Calculated properties

DFT-HSE06 predicts that rhombohedral Ta2Nb5 (R-3m, No. 166) has a conventional cell volume (hexagonal axes, Z = 3) of 376.6 Å³ and a volume per atom of 17.93 Å³. DFT-r2SCAN predicts that monoclinic Sr2BiF (P2_1/c, No. 14) has a volume of the unit cell of 500.2 Å³ and a number of atoms in the cell of 16.